compound & space group & theory & E$_{CBM}$(G0W0) − E$_F$ at the n-type doping limit [eV] \\
\hline
rhombohedral AgSeCN & #160 & r2SCAN for the defects, against the other code's G0W0 band edges & 2.39 \\